Simulation summary

Q: What does r2SCAN give for Ge2B2O5 (P1, No. 1)?
A: The band center of the strongest IR absorption is 1318 cm⁻¹, the integrated intensity of the strongest infrared absorption band is 707 km/mol, the total intensity of the IR-active modes is 8880 km/mol and the highest polar LO phonon frequency is 1418 cm⁻¹.

Task: estimate the r2SCAN result for TiNiPdAu (I-4m2, No. 119).
Answer: bulk modulus B 193 GPa

Task: estimate the r2SCAN result for LaRuAl11 (C2/m, No. 12).
Answer: aluminum 3p occupation number per atom 2.1 and barycentre of the filled part of the Al 3p band referenced to the Fermi energy -4.21 eV

Q: What does r2SCAN give for Sr2Si5N8 (0 0 1) (Pmn21, No. 31) (Si termination above Sr)?
A: The E_vac − EF is 3.75 eV.

Q: What does LC-ωPBE give for CdBeZn2S4 (P3m1)?
A: The calculated energy band gap is 8.05 eV.

Task: estimate the r2SCAN result for AlSCl (P213, No. 198).
Answer: magnetization M 0.00 μ_B/atom

Q: What does r2SCAN+SOC give for PbIn2Br6 (R3, No. 146)?
A: The valence-band spin splitting is 17 meV, the conduction-band spin splitting is 47 meV and the CB spin-splitting coefficient α is 0.33 eV Å.

Q: What does HSE06 give for Sc6BTe5 (C2/m, No. 12)?
A: The calculated energy band gap is 0.00 eV.

Q: What does r2SCAN+rVV10 give for NiNbP2 (P63/mmc, No. 194) (keeping the NiMoP2 lattice)?
A: The DOS within ~0.2 eV of EF is 0.370 states/eV per atom.

Q: What does r2SCAN+rVV10 give for Ga2TeSe2 (Cc, No. 9)?
A: The Vzz(Te) is -25.5 ×10²¹ V/m² and the tellurium electric field gradient (EFG) asymmetry parameter is 0.21.

Task: estimate the r2SCAN+rVV10 result for the NbC(100) (Fm-3m)/Sc3InN(100) (Pm-3m) interface.
Answer: work of separation per unit area 3.77 J/m2, d_min (film–substrate) 2.24 Å and contact potential Vc 0.259 eV

Q: What does r2SCAN give for SrPd5Au7 (Imm2)?
A: The maximum ρλ over the transport axes is 20.9 ×10⁻¹⁶ Ω m².

Q: What does HSE06 give for orthorhombic PdSe2?
A: The calculated energy band gap is 0.56 eV.
In the lab, it shows a band gap of 0.4 eV (orthorhombic, polycrystal, thermal gap, p-type).

Q: What does r2SCAN give for CoRhAs2 (P-3m1, No. 164)?
A: The DOS within ~0.2 eV of EF is 0.599 states/eV per atom, the average Fermi velocity is 5.312 10⁵ m/s, the arithmetic mean of the Voigt and Reuss shear moduli is 74.01 GPa, the E_Hill is 194.7 GPa, the E − E(P21/m) is 37.47 meV per atom and the isotropic Poisson ratio (VRH) is 0.315.

Task: estimate the PBEsol result for In2Au2Sn3 (I4/mmm) (+1% uniaxial strain along [010]).
Answer: unit cell dimension c 29.38 Å, ρ_calc 10.10 g/cc, average nearest-neighbour interatomic distance 3.061 Å, minimum distance from In to its nearest neighbors 2.952 Å and distance from In to its farthest first-shell neighbor 3.727 Å

Task: estimate the r2SCAN result for CsNaAgF6 (C2).
Answer: magnetization M 0.11 μ_B/atom

Q: What does PBEsol give for AgY2Sc (P4/mmm, No. 123)?
A: The Debye temperature (elastic) is 235.5 K.

Task: estimate the HISS result for Pd2AuIn (P4/mmm, No. 123).
Answer: wavenumber of the lowest-lying optical phonon at the Brillouin zone centre (negative if imaginary) 99.44 cm⁻¹

Q: What does r2SCAN give for AgCrSnS4 (Imma)?
A: The Vzz(Sn) is -3.98 ×10²¹ V/m² and the tin electric field gradient (EFG) asymmetry parameter is 0.30.

Task: estimate the r2SCAN+rVV10 with HSE06 band edges result for Fdd2 Ba3P4(010) on Cmc21 SrBi2Ta2O9(100).
Answer: valence-band edge of Ba3P4 above that of SrBi2Ta2O9 3.12 eV and conduction-band edge of Ba3P4 above that of SrBi2Ta2O9 0.458 eV

Task: estimate the r2SCAN result for SrBe(OH)4 (I41/acd).
Answer: electron density-of-states effective mass 0.52 m_e, Nc at room temperature 9.4e+18 per cm³, energy difference between the first and second conduction bands 1.61 eV, effective mass (holes) 3.1 m_e, hole DOS effective mass 3.7 m_e and 300 K effective density of valence-band states NV 1.8e+20 per cm³

Task: estimate the r2SCAN+rVV10 with HSE06 band edges result for a MgS(100) (Fm-3m)/Sr2Si(001) (Pnma) junction.
Answer: valence-band edge of MgS above that of Sr2Si -2.35 eV and conduction-band edge of MgS above that of Sr2Si 0.690 eV

Task: estimate the r2SCAN result for Ag2ZnIn2S5 (Cm, No. 8) (T = 300 K).
Answer: cubic force at classical thermal amplitudes (% of harmonic) 23, four-phonon scattering as a percentage of all scattering of heat-carrying phonons 34 and Wigner coherence term as a percentage of total κL 9

Task: estimate the HSE06+SOC result for the interface of Hg0.3125Mg0.6875Se0.8125Te0.1875 with InAlSb (25% In) on a (110) GaSb substrate (remark: this method failed a lab check: barrier for electrons).
Answer: conduction-band edge of In0.25Al0.75Sb above that of Hg0.3125Mg0.6875Se0.8125Te0.1875 0.751 eV

Task: estimate the r2SCAN+U result for Ba2ScNpO6 (Fm-3m, No. 225).
Answer: magnetization M 0.00 μ_B/atom

Task: estimate the r2SCAN+rVV10 with HSE06 band edges result for a S-on-N substitution in Li(NH3)BH4 (Pnma, No. 62).
Answer: (+/-) level relative to the valence band maximum 3.81 eV and (+/-) level's depth below the conduction band minimum 3.57 eV

Q: What does HSE06+SOC give for holes in CaCu2F8 (I422) (remark: The holes are so heavy that they may hop rather than move in bands, which the calculation assumes)?
A: The maximum power factor divided by relaxation time at room temperature is 15 ×10¹⁰ W/(m K² s), the maximum power factor divided by relaxation time at 600 K is 21 ×10¹⁰ W/(m K² s) and the maximum power factor divided by relaxation time at 900 K is 18 ×10¹⁰ W/(m K² s).

Task: estimate the r2SCAN shifted to the HSE06 gap result for P2O5 (Fdd2, No. 43).
Answer: static index of refraction (electronic only) 1.57, electronic contribution to the dielectric constant 2.47, refractive index at 589 nm 1.58, long-wavelength Δn 0.047, double refraction for 589 nm light 0.049 and Abbe number (νd) 84
As measured, it has a refractive index of 1.589 (orthorhombic, at 589 nm, greatest principal value, metastable phase) and a size of the birefringence of 0.044 (orthorhombic (metastable)).

Q: What does r2SCAN give for AgCrTiS4 (I212121) (at 300 K)?
A: The ω at 50% κph accumulation is 41 cm⁻¹ and the ω at 90% κph accumulation is 144 cm⁻¹.

Q: What does HSE06 give for La2PtO4 (Cmce, No. 64)?
A: The Δn at 193 nm (HSE06 bands) is 0.126 and the real part of the complex refractive index at 193 nm from HSE06 bands is 2.58.

Q: What does r2SCAN give for LuTa5C6 (1 0 -1) (C2/m, No. 12)?
A: The specific surface energy is 1.66 J/m2.

Q: What does r2SCAN give for Sc4FeBi (C2/c)?
A: The relative change in magnetic moment per unit volumetric strain, (dM/M)/(dV/V) is 0.22 and the bulk modulus B is 58.1 GPa.